Nd3CoNi2Ga3 (P-6) | GGA-PBE (remark: 4f moments left out) | net moment per formula unit 0.00 μB
Pb2Bi2O4Se (I4/mmm) | r²SCAN+rVV10 | total magnetic moment 0.00 μB per formula unit
Mn2Ni12AlCd (I4/mmm) | GGA-PBEsol (remark: another spin order may be lower) | total magnetization 10.28 μB per formula unit
Ba2Ni3 (P-3m1) | rev-vdW-DF2 | net moment 0.00 μB/formula unit
MnFeNi2 (P4/mmm) | SCAN | magnetic moment per formula unit 8.09 μB
SrCo2GeP (Cm) | GGA-PBEsol (remark: another spin order may be lower) | net magnetic moment 0.58 μB per formula unit
LuTeVO6 (P-31c) | PBE+U | total spin moment per formula unit 0.00 μB
alpha-AgSbS2 (C2/c) | r²SCAN | magnetic moment 0.00 μB/formula unit
Ce2N2Te (P-3m1) | r²SCAN+rVV10 | total magnetic moment per formula unit 0.00 μB
Dy2TiAl3 (R-3m) | r²SCAN (remark: 4f moments left out) | net moment per formula unit 0.00 μB
Ag2CdSI2 (Cmc21) | HSEsol | magnetic moment per formula unit 0.00 μB
RbKAgAs (Ama2) | r²SCAN+rVV10 | total magnetic moment per formula unit 0.00 μ_B